First-principles data

r2SCAN+rVV10 predicts that K2NaUTe4 in P2/m has a sizes of spin moments (with spin-orbit coupling, U) of 1.55 μB.
r2SCAN+rVV10 predicts that Cu2HgSnTe2Se2 in Fmm2 has a bulk over shear modulus of 2.85, a longitudinal sound speed of 3.54 km/s, a transverse sound speed of 1.73 km/s, a mean sound speed of 1.94 km/s, a Debye temperature of 193 K and a minimum lattice thermal conductivity of 0.43 W/(m K).
r²SCAN gives FePt4Ag in P4/mmm a site moments (Fe) of 3.36 μB.
r²SCAN gives Zn4InSn in F-43m a states at the Fermi level per eV per atom of its element (Zn 3d) of 0.011, a states at the Fermi level per eV per atom of its element (In 5s) of 0.16, a states at the Fermi level per eV per atom of its element (In 5p) of 0.37, a states at the Fermi level per eV per atom of its element (Sn 5s) of 0.078 and a states at the Fermi level per eV per atom of its element (Sn 5p) of 0.44.
GGA-PBEsol predicts that Ta2VCo2Cu in C2/m has an elastic Debye temperature of 421.9 K.
DSH predicts that TiSn3S8 in P-3m1 has a theoretical widest gap near the Fermi level of 1.666 eV and a theoretical gap between filled and empty levels of 1.666 eV.
r²SCAN gives Sc2MgAu4Al in R-3m a volume of 18.0 Å³ per atom.
r²SCAN gives ordered Hf0.375Zr0.5Ti0.125 in Pmm2 a plasma frequency of 3.11 eV, a rms Fermi velocity of 2.77 ×10⁵ m/s, a resistivity times mean free path of 15.3 ×10⁻¹⁶ Ω m², a lowest plasma frequency of 2.91 eV, a highest plasma frequency of 3.44 eV and a resistivity times mean free path along best axis of 13.3 ×10⁻¹⁶ Ω m².
r2SCAN+rVV10 gives antimony-121 Mössbauer spectra of Ba3SbP in P21/c an isomer shift against InSb (Sb) of 1.12 mm/s, a quadrupole coupling (Sb) of 1.58 mm/s, a field gradient Vzz (Sb) of -3.61 ×10²¹ V/m² and a field gradient's asymmetry (Sb) of 0.70.
r²SCAN predicts that GeSi in P21 has a formation energy of 0.01 eV per atom.
GGA-PBEsol gives Ir2MnGa in P4/mmm a theoretical band gap of 0.00 eV.
r²SCAN predicts that Ni5Rh6Pt in Cmmm has a plasma frequency of 5.72 eV, a rms Fermi velocity of 3.83 ×10⁵ m/s, a resistivity times mean free path of 6.54 ×10⁻¹⁶ Ω m², a lowest plasma frequency of 5.57 eV, a highest plasma frequency of 5.89 eV and a resistivity times mean free path along best axis of 6.29 ×10⁻¹⁶ Ω m².
GGA-PBEsol predicts that InSiO3 in P-31m (-2% uniaxial strain along [1-100]) has an electron effective mass of 0.32 electron masses.
HSE gives RbCo(SeO4)2 in P-1 a theoretical band gap of 2.82 eV.
r2SCAN and r2SCAN+rVV10 gives NaH6TeO6F in R3 a highest polar longitudinal frequency of 3365 cm-1.
r²SCAN gives NaLiBa2B12Se2 in C2221 a magnetic moment of 0.00 μB per atom.